Simulation summary

Boltzmann transport with scattering in proportion to the density of states (r2SCAN's bands fitted to HSE06's, with spin-orbit coupling) predicts that AgCdAuGeTe4 (space group I-4, tetragonal) (temperature: 300, bands: hse06, doping: 20) has a Seebeck coefficient α with DOS-proportional scattering at an n-type carrier density of 10²⁰ cm⁻³ and 300 K of 5 uV/K and a thermopower at p = 10²⁰ cm⁻³ and T = 300 K with a scattering rate proportional to the density of states of 38 uV/K.